C<sub>13</sub>H<sub>9</sub>ClCu<sub>2</sub>N<sub>4</sub> [P-1, No. 2] / r²SCAN+rVV10 / CBM effective mass: 1.80 m0
Cd4SSe2Te [P-4m2] / r2SCAN / CBM effective mass: 0.10 m0
CaAg<sub>2</sub>SnS<sub>4</sub> [I222, No. 23] / r2SCAN / CBM effective mass: 0.36 m0
ZrSi<sub>2</sub>O<sub>6</sub> [P-31m, No. 162] / PBEsol / CBM effective mass: 0.99 m0
Rb<sub>2</sub>SrCaAsP [Pmm2, No. 25], superlattice with a 1 + 1 repeat / r2SCAN / CBM effective mass: 0.27 m0
CaCdI<sub>4</sub> [C2/m, No. 12] / LDA / CBM effective mass: 0.30 m0
Mg<sub>5</sub>S<sub>3</sub>Se<sub>2</sub> [Cm, No. 8] / vdW-DF2 / CBM effective mass: 0.23 m0
AgMg(CO3)2 [P-1] / r2SCAN / CBM effective mass: 9.60 m0
RbZn<sub>2</sub>(HPO<sub>4</sub>)(PO<sub>4</sub>) [P-1, No. 2] / r2SCAN / CBM effective mass: 0.53 m0
Na<sub>2</sub>CaP<sub>2</sub>S<sub>6</sub>·8H<sub>2</sub>O [C2/c, No. 15] / r²SCAN+rVV10 / CBM effective mass: 1.10 m0
Rb2HfCl4F2 [C2/m] / r²SCAN+rVV10 / CBM effective mass: 2.20 m0
CuNCO [Cmcm, No. 63] / rVV10 / CBM effective mass: 0.60 m0
CsLuRuH6 [F-43m] / r2SCAN / CBM effective mass: 1.37 m0
Li<sub>2</sub>GdIO<sub>6</sub> [R-3, No. 148] / r2SCAN / CBM effective mass: 0.93 m0
V3OF7 [C2221] / r²SCAN+U / CBM effective mass: 6.50 m0
Pb6LaO7Br [Cmcm] / r²SCAN+rVV10 / CBM effective mass: 0.38 m0